stannite Cu₂SiTe₄Zn
functional: HSE06
calculated least direct gap: 1.11 eV
experiment: band gap 1.47 eV (tetragonal)

triclinic Br₄ClLaO₄ (P-1, triclinic)
functional: HSE06
calculated least direct gap: 2.41 eV